r²SCAN gives CsMoO2(NO3)3 (C2) a Mo-site Vzz of 6.18 ×10²¹ V/m², an EFG asymmetry parameter η at the Mo site of 0.78, a magnitude of the Mo quadrupole coupling constant of 3.29 MHz and a highest Mo NQR frequency of 0.902 MHz.

r²SCAN gives rhombohedral O₁₂ThTl₂U₃ (#166) a Tl-site Vzz of -4.22 ×10²¹ V/m², an EFG asymmetry parameter η at the Tl site of 0.00, a Th-site Vzz of -0.179 ×10²¹ V/m², an EFG asymmetry parameter η at the Th site of 0.00, a magnitude of the Th quadrupole coupling constant of 13.5 MHz and a highest Th NQR frequency of 4.04 MHz.

r2SCAN+rVV10 gives monoclinic Cl₄I₂K₂Tc (#12) a Cl-site Vzz of 14.0 ×10²¹ V/m², an EFG asymmetry parameter η at the Cl site of 0.02, a magnitude of the Cl quadrupole coupling constant of 27.7 MHz and a highest Cl NQR frequency of 13.8 MHz.

r2SCAN+rVV10 gives rhombohedral AuI₂Rb (#166) a Rb-site Vzz of 2.10 ×10²¹ V/m², an EFG asymmetry parameter η at the Rb site of 0.00, a magnitude of the Rb quadrupole coupling constant of 6.79 MHz, a highest Rb NQR frequency of 3.39 MHz, an I-site Vzz of 48.7 ×10²¹ V/m² and an EFG asymmetry parameter η at the I site of 0.00.